DFT results

r²SCAN gives Y4Ag4O9 (space group Pm) a total magnetic moment per formula unit of 0.00 μB.
r²SCAN predicts that ZrNiIr (space group P63/mmc) has a total spin moment of 0.00 μB per formula unit.
r²SCAN predicts that RuPO4 (space group Cmcm) has a magnetic moment of 0.00 μB per formula unit.
GGA-PBEsol gives SrMnPdAs2 (space group I-4m2) (remark: other calculations of this phase find no net moment) a net magnetic moment of 3.34 μB per formula unit.
r²SCAN predicts that Mg2BeN2 (space group R-3m) has a total spin moment of 0.00 μB per formula unit.
r²SCAN predicts that Ba2AcZr3AsO8 (space group Pmma) has a magnetic moment per formula unit of 0.00 μB.
GGA-PBEsol gives KAcTe2 (space group P63/mmc) a magnetic moment per formula unit of 0.00 μB.
GGA-PBEsol predicts that InNi5 (space group P-62m) (remark: another spin order may be lower) has a magnetic moment of 1.30 μB/formula unit.
GGA-PBEsol gives ZrTaSb (space group I4/mmm) a magnetic moment per formula unit of 0.00 μB.
PBEsol+SOC predicts that Mg2CrN3 (space group C2/c) (remark: another spin order may be lower) has a total spin moment of 1.00 μB/formula unit.
r²SCAN gives potassium pyrovanadate (space group P212121) a magnetic moment of 0.00 μB per formula unit.
r2SCAN+D4 gives Si2F7 (space group C2/m) a magnetic moment of 0.00 μB per formula unit.